DFT results

When MnV2O6 (C2/c) (at 300 kelvin) is calculated with r2SCAN+U, the lattice thermal conductivity is 2.7 W/(m K), the isotopically pure lattice thermal conductivity is 2.7 W/(m K), the lattice thermal conductivity in 100 nm grains is 2.3 W/(m K), the lattice thermal diffusivity is 1.2 mm²/s, the isochoric heat capacity is 2.18 MJ/(m³ K) and the heat capacity weighted anharmonic linewidth percent of frequency is 3.4.

We ran r2SCAN+U on La2CuFeO6 (R-3) (at 300 kelvin) and found that its lattice thermal conductivity (a) is 2.6 W/(m K), its lattice thermal conductivity (b) is 2.6 W/(m K) and its lattice thermal conductivity (c) is 3.0 W/(m K).

When Ca2NiMnO6 (P312) (at 300 kelvin) is calculated with r2SCAN+U, the lattice thermal conductivity is 17 W/(m K), the isotopically pure lattice thermal conductivity is 17 W/(m K), the lattice thermal conductivity in 100 nm grains is 11 W/(m K), the lattice thermal diffusivity is 6.7 mm²/s, the isochoric heat capacity is 2.47 MJ/(m³ K) and the heat capacity weighted anharmonic linewidth percent of frequency is 1.3.

We ran r2SCAN+rVV10 on SrLa2Se4 (I-42d) (at 300 kelvin) and found that its lattice thermal conductivity is 1.8 W/(m K), its isotopically pure lattice thermal conductivity is 1.8 W/(m K), its lattice thermal conductivity in 100 nm grains is 1.5 W/(m K), its lattice thermal diffusivity is 1.2 mm²/s, its isochoric heat capacity is 1.48 MJ/(m³ K) and its heat capacity weighted anharmonic linewidth percent of frequency is 1.3.

When AgNiPd2O6 (C2/m) (at 300 kelvin) is calculated with r2SCAN+U, the lattice thermal conductivity (a) is 9.2 W/(m K), the lattice thermal conductivity (b) is 8.9 W/(m K) and the lattice thermal conductivity (c) is 2.0 W/(m K).

When Ba3AlSb3 (Cmce) (at 300 kelvin) is calculated with r2SCAN+rVV10, the lattice thermal conductivity is 1.2 W/(m K), the isotopically pure lattice thermal conductivity is 1.2 W/(m K), the lattice thermal conductivity in 100 nm grains is 0.86 W/(m K), the lattice thermal diffusivity is 1.1 mm²/s, the isochoric heat capacity is 1.04 MJ/(m³ K) and the heat capacity weighted anharmonic linewidth percent of frequency is 1.4.

When ThTi2O6 (C2/m) (at 300 K) is calculated with DFT (r2SCAN), the lattice thermal conductivity (a) is 3.4 W/(m K), the lattice thermal conductivity (b) is 4.8 W/(m K) and the lattice thermal conductivity (c) is 3.2 W/(m K).

We ran r2SCAN+U on monoclinic FeAsO4 (at 600 kelvin) and found that its lattice thermal conductivity is 2.3 W/(m K), its isotopically pure lattice thermal conductivity is 2.3 W/(m K), its lattice thermal conductivity in 100 nm grains is 2.0 W/(m K), its lattice thermal diffusivity is 0.77 mm²/s, its isochoric heat capacity is 2.98 MJ/(m³ K) and its heat capacity weighted anharmonic linewidth percent of frequency is 5.4.

We ran DFT (r2SCAN) on Ti2FePtSb2 (I-42d) (at 300 kelvin) and found that its lattice thermal conductivity is 10 W/(m K), its isotopically pure lattice thermal conductivity is 10 W/(m K), its lattice thermal conductivity in 100 nm grains is 5.4 W/(m K), its lattice thermal diffusivity is 4.8 mm²/s, its isochoric heat capacity is 2.09 MJ/(m³ K) and its heat capacity weighted anharmonic linewidth percent of frequency is 0.53.

When alpha-GdB3O6 (at 600 kelvin) is calculated with DFT (r2SCAN), the lattice thermal conductivity is 2.8 W/(m K), the isotopically pure lattice thermal conductivity is 2.8 W/(m K), the lattice thermal conductivity in 100 nm grains is 2.7 W/(m K), the lattice thermal diffusivity is 0.81 mm²/s, the isochoric heat capacity is 3.43 MJ/(m³ K) and the heat capacity weighted anharmonic linewidth percent of frequency is 4.8.

We ran r2SCAN+rVV10 on Sr5CaS6 (C2/m) (at 600 K) and found that its lattice thermal conductivity (a) is 3.7 W/(m K), its lattice thermal conductivity (b) is 3.6 W/(m K) and its lattice thermal conductivity (c) is 3.8 W/(m K).

When Y3CrO6 (R-3) (at 600 kelvin) is calculated with r2SCAN+U, the lattice thermal conductivity is 6.2 W/(m K), the isotopically pure lattice thermal conductivity is 6.2 W/(m K), the lattice thermal conductivity in 100 nm grains is 4.1 W/(m K), the lattice thermal diffusivity is 2.1 mm²/s, the isochoric heat capacity is 2.89 MJ/(m³ K) and the heat capacity weighted anharmonic linewidth percent of frequency is 2.6.